DFT results

Formula & Space group & Theory & Result \\
\hline
La3RuON4 & P4/mbm & r²SCAN+rVV10 & unit-cell volume (18 atoms) 272.2 Å³ \\
AlInP2 & P3m1 & GFN1-xTB (tight binding) & unit-cell volume 259.6 Å³; number of formula units Z 3 \\
Ti2Ta5 & I4/mmm & r2SCAN meta-GGA & unit-cell volume (Z = 2) 250.9 Å³; volume per atom 17.92 Å³ \\
CrO2 & R3m & r²SCAN+D3(BJ) & unit-cell volume (hexagonal axes, Z = 3) 85.98 Å³; volume per atom 9.553 Å³ \\
CaZrHg6 & Fm-3m & DFT (PBEsol) & unit-cell volume (32 atoms) 700.5 Å³ \\
Cd5Hg2STe6 & Cm & r2SCAN meta-GGA & unit-cell volume 945.4 Å³; number of formula units Z 2; volume per atom 33.76 Å³ \\
Ba2CdTi2O7 & P-42_1m & HSE06 hybrid DFT & unit-cell volume (Z = 2) 433.7 Å³ \\
InAu2Bi & Amm2 & r2SCAN meta-GGA & unit-cell volume 184.0 Å³; number of formula units Z 2 \\